Calculated properties

Mg3Ni2In in #227
functional: r2SCAN
states at the Fermi level per eV per atom of its element (Ni 3d): 0.62
states at the Fermi level per eV per atom of its element (In 5s): 0.083
states at the Fermi level per eV per atom of its element (In 5p): 0.52

Cr7Mn in #166
functional: r2SCAN
states at the Fermi level per eV per atom of its element (Cr 3d): 0.25
states at the Fermi level per eV per atom of its element (Mn 3d): 0.39

Gd3N2S in #164
functional: r2SCAN
states at the Fermi level per eV per atom of its element (Gd 5d): 0.31
states at the Fermi level per eV per atom of its element (Gd 4f): 0.028
states at the Fermi level per eV per atom of its element (N 2p): 0.037
states at the Fermi level per eV per atom of its element (S 3p): 0.041

Zr6MoZn in #139
functional: r2SCAN
states at the Fermi level per eV per atom of its element (Zr 4d): 0.77
states at the Fermi level per eV per atom of its element (Mo 4d): 0.63
states at the Fermi level per eV per atom of its element (Zn 3d): 0.008

AgSeO3 in #11
functional: r²SCAN+rVV10
states at the Fermi level per eV per atom of its element (Ag 4d): 0.63
states at the Fermi level per eV per atom of its element (Se 4p): 0.13
states at the Fermi level per eV per atom of its element (O 2p): 0.27

BaPt4Si4 in #87
functional: r2SCAN
states at the Fermi level per eV per atom of its element (Ba 5d): 0.63
states at the Fermi level per eV per atom of its element (Pt 5d): 0.095
states at the Fermi level per eV per atom of its element (Si 3p): 0.15

Au3AlSn2 in Pm
functional: r2SCAN
states at the Fermi level per eV per atom of its element (Au 5d): 0.11
states at the Fermi level per eV per atom of its element (Al 3p): 0.34
states at the Fermi level per eV per atom of its element (Sn 5s): 0.13
states at the Fermi level per eV per atom of its element (Sn 5p): 0.48

AgGa5Al6 in C2/m
functional: r2SCAN
states at the Fermi level per eV per atom of its element (Ag 4d): 0.080
states at the Fermi level per eV per atom of its element (Ga 4s): 0.12
states at the Fermi level per eV per atom of its element (Ga 4p): 0.23
states at the Fermi level per eV per atom of its element (Al 3p): 0.21